Simulation summary

| Formula | Space group | Functional | Formation energy [eV per atom] |
|---|---|---|---|
| CaFeNiSi₂ | C2, no. 5 | PBEsol | -0.6 |
| CsSmGeSe₄ | P2₁2₁2₁, no. 19 | HSE06+D3 | -1.4 |
| TeO₂Cl₂ | Fdd2, no. 43 | r2SCAN+D3(BJ) | -0.5 |
| Ga₂AlN₂Sb | P6₃mc, no. 186 | rev-vdW-DF2 | -0.3 |
| Sr₂FeSbO₆ | I4/m, no. 87 | r2SCAN+U | -2.5 |
| MFM-300(Sc) (C₁₆H₈O₁₀Sc₂) | - | r2SCAN+rVV10 | -0.9 |
| Ge₃Se₅O | P1, no. 1 | SevenNet-0 (machine-learned potential) | -0.4 |
| Pd₆GaAl₅ | Immm, no. 71 | r²SCAN | -0.8 |